Calculated properties

r2SCAN+rVV10+SOC run on thallium fluoride (space group P4/nmm, #129) finished: unit-cell volume (4 atoms) = 80.72 Å³
TM run on Ir₂TiGa (space group Fm3̄m, #225) finished: unit-cell volume (16 atoms) = 228.9 Å³, volume per atom = 14.31 Å³
HSE06 run on HgZn₂S₃ (space group P6₃mc, #186) finished: unit-cell volume = 262.6 Å³, number of formula units Z = 2
HSE06 run on Ta₂NiIrPt₂Zn₂ (space group C222, #21) finished: unit-cell volume = 234.2 Å³, number of atoms in the cell = 16, volume per atom = 14.64 Å³
r2SCAN run on γ-MgH2 (space group Pbcn) finished: unit-cell volume = 118.6 Å³, number of formula units Z = 4, volume per atom = 9.880 Å³
PBEsol run on Fe₄Pd₄Ni₅ (space group I4/m, #87) finished: unit-cell volume (26 atoms) = 316.3 Å³
r2SCAN run on Lu₂Mn₃Fe (space group Ama2, #40) finished: unit-cell volume = 427.4 Å³, number of atoms in the cell = 24, volume per atom = 17.81 Å³
PET-MAD-S 1.6 (machine-learned potential) run on IrPt₂Zn (space group P4/mmm, #123) finished: unit-cell volume = 58.31 Å³, number of atoms in the cell = 4, volume per atom = 14.58 Å³
r2SCAN run on Ga2NAs (space group P3m1) finished: unit-cell volume (8 atoms) = 133.6 Å³, volume per atom = 16.70 Å³
r2SCAN+rVV10 run on CoSnF6 (space group Fm-3m) finished: unit-cell volume = 500.8 Å³, number of formula units Z = 4
HSE06 run on Ca₃Be₂Cu₂As₄ (space group P3̄m1, #164) finished: unit-cell volume (11 atoms) = 211.6 Å³
r2SCAN run on Sc3CuO (space group Pm-3m) finished: unit-cell volume = 80.75 Å³, number of formula units Z = 1
r2SCAN run on Ni₅Pt₆Ge (space group Immm, #71) finished: unit-cell volume = 321.1 Å³, number of atoms in the cell = 24
PBEsol run on RbOsF6 (space group R-3m) finished: unit-cell volume (hexagonal axes) = 399.2 Å³, number of atoms in the cell = 24
PET-MAD-S 1.6+D3(BJ) (machine-learned potential) run on monochlorosilane (space group Pmn2₁, #31) finished: unit-cell volume (10 atoms) = 160.9 Å³
HSE06 run on LaB3O6 (space group Pca21) finished: unit-cell volume (Z = 4) = 356.4 Å³